Computed values

* CaAlBr6 (space group Fm-3m, No. 225): PET-MAD-S 1.6 (machine-learned potential) cell volume V (Z = 4) 1230 Å³
* half-Heusler TaPtGa: r²SCAN unit cell volume 217.7 Å³, number of formula units Z 4
* Sc3AsS2 (space group P-3m1, No. 164): PET-MAD-S 1.6 (machine-learned potential) unit cell volume (6 atoms) 111.7 Å³
* Ru2MnAl (space group Fm-3m): r²SCAN volume of the conventional unit cell (Z = 4) 210.2 Å³
* LiBi (space group P6_3/mmc, No. 194): PBEsol unit cell volume (Z = 2) 89.90 Å³
* Ga5As3Sb2 (space group Imm2): BEEF-vdW unit cell volume 532.2 Å³, number of formula units Z 2
* AgAu7CuSn2 (space group Cm, No. 8): HSEsol cell volume (Z = 2) 397.9 Å³
* Ga5NP4 (space group I-4, No. 82): r²SCAN unit cell volume (Z = 2) 362.3 Å³
* B2 PtAl (space group Pm-3m, No. 221): LDA unit cell volume (Z = 1) 28.23 Å³
* CeHf3O8 (space group P-1, No. 2): r²SCAN unit cell volume (Z = 2) 293.3 Å³
* Mo3Si2 (space group P4/mbm, No. 127): PBEsol unit cell volume (10 atoms) 140.7 Å³
* TiNb2CoIr2Al6 (space group Cmmm, No. 65): HSE06 cell volume V 347.4 Å³, number of formula units Z 2